{"formula": "CaIrPtSi₂", "sg": "P4/nmm, tetragonal", "xc": "PET-OMAD-S (machine-learned potential)", "lowest optical phonon at the zone centre (negative if imaginary) [cm⁻¹]": 59.26}
{"formula": "CsCu₄P₃", "sg": "R-3m, rhombohedral", "xc": "HSE06", "lowest optical phonon at the zone centre (negative if imaginary) [cm⁻¹]": 50.24}
{"formula": "Sr2Zn3CdO6", "sg": "C2", "case": "on the lattice of Ba2Zn3CdO6", "xc": "r2SCAN", "lowest optical phonon at the zone centre (negative if imaginary) [cm⁻¹]": -72.90}
{"formula": "Sc₂Al₃N₅", "sg": "Imm2, orthorhombic", "xc": "MACE-MPA-0 (machine-learned potential)", "lowest optical phonon at the zone centre (negative if imaginary) [cm⁻¹]": 128.5}
{"formula": "MgCd₂S₂Te", "sg": "P3m1, trigonal", "xc": "PET-OMAD-S (machine-learned potential)", "lowest optical phonon at the zone centre (negative if imaginary) [cm⁻¹]": 33.99}
{"formula": "K₂AuBr₂Cl₂", "sg": "Cmmm, orthorhombic", "case": "-1.5% (001) biaxial strain", "xc": "HSE06", "lowest optical phonon at the zone centre (negative if imaginary) [cm⁻¹]": 44.34}
{"formula": "RbRhTe₂", "sg": "R-3m, rhombohedral", "xc": "PET-MAD-S 1.6 (machine-learned potential)", "lowest optical phonon at the zone centre (negative if imaginary) [cm⁻¹]": 64.00}
{"formula": "Mg₃Ga", "sg": "I4/mmm, tetragonal", "xc": "MACE-MPA-0 (machine-learned potential)", "lowest optical phonon at the zone centre (negative if imaginary) [cm⁻¹]": 116.9}
{"formula": "TaNi", "sg": "P4/nmm, tetragonal", "case": "biaxially strained by +1.5% in the (001) plane, cell otherwise fixed", "xc": "EAM (force field)", "lowest optical phonon at the zone centre (negative if imaginary) [cm⁻¹]": 106.6}
{"formula": "In₃PAsSb", "sg": "P3m1, trigonal", "xc": "LDA", "lowest optical phonon at the zone centre (negative if imaginary) [cm⁻¹]": 33.16}
{"formula": "Ti₃Ir₂Pt", "sg": "P4/mmm, tetragonal", "case": "biaxially strained by +2.4% in the (001) plane, cell otherwise fixed", "xc": "PBEsol", "lowest optical phonon at the zone centre (negative if imaginary) [cm⁻¹]": 57.06}
{"formula": "Zr₅Mo₂", "sg": "I4/mmm, tetragonal", "xc": "PBEsol", "lowest optical phonon at the zone centre (negative if imaginary) [cm⁻¹]": 26.57}
{"formula": "InBPAs", "sg": "Pmm2", "xc": "HSE06", "lowest optical phonon at the zone centre (negative if imaginary) [cm⁻¹]": 30.13}
{"formula": "RbScCdF6", "sg": "P312", "xc": "PBEsol", "lowest optical phonon at the zone centre (negative if imaginary) [cm⁻¹]": 68.60, "mean electronic relative permittivity": 2.114, "long-wavelength refractive index (mean over directions)": 1.454, "birefringence (extraordinary less ordinary index)": -0.077}
{"formula": "Ni₂Ga₂Sn", "sg": "P-3m1, trigonal", "case": "-4.5% (0001) biaxial strain", "xc": "CHGNet 0.3.0 (machine-learned potential)", "lowest optical phonon at the zone centre (negative if imaginary) [cm⁻¹]": 73.95}
{"formula": "LaAu₂Si₂", "sg": "I4/mmm, tetragonal", "xc": "HISS+SOC", "lowest optical phonon at the zone centre (negative if imaginary) [cm⁻¹]": 65.89}
{"formula": "Fe₃Co₄Ga₂", "sg": "P-3m1, trigonal", "xc": "SevenNet-l3i5 (machine-learned potential)", "lowest optical phonon at the zone centre (negative if imaginary) [cm⁻¹]": 80.55}
{"formula": "TaWMo₃", "sg": "I4mm, tetragonal", "xc": "EAM (force field)", "lowest optical phonon at the zone centre (negative if imaginary) [cm⁻¹]": 98.37}
{"formula": "BaZnOS", "sg": "P6₃mc, hexagonal", "xc": "PBEsol", "lowest optical phonon at the zone centre (negative if imaginary) [cm⁻¹]": 50.04, "mean electronic relative permittivity": 5.148, "long-wavelength refractive index (mean over directions)": 2.269, "birefringence (extraordinary less ordinary index)": -0.243}
{"formula": "Mg₂Hg₂ZnS₅", "sg": "R3m, rhombohedral", "case": "-0.75% (11-20) biaxial strain", "xc": "r2SCAN", "lowest optical phonon at the zone centre (negative if imaginary) [cm⁻¹]": 18.00}
{"formula": "NbRu₂Al", "sg": "Fm-3m, cubic", "case": "+1% (001) biaxial strain", "xc": "PBEsol", "lowest optical phonon at the zone centre (negative if imaginary) [cm⁻¹]": 194.7}
{"formula": "TaPt₂", "sg": "Immm, orthorhombic", "case": "+1.2% shear deformation between [100] and [010]", "xc": "r2SCAN", "lowest optical phonon at the zone centre (negative if imaginary) [cm⁻¹]": 106.8}
{"formula": "In₂Ga₂As₃Sb", "sg": "P3m1, trigonal", "case": "uniaxial strain ∥ [1-100]: +1.6%, transverse dimensions constant", "xc": "PBEsol", "lowest optical phonon at the zone centre (negative if imaginary) [cm⁻¹]": 28.52}
{"formula": "TaNiIr2", "sg": "I-4m2", "xc": "HSE06", "lowest optical phonon at the zone centre (negative if imaginary) [cm⁻¹]": 46.02}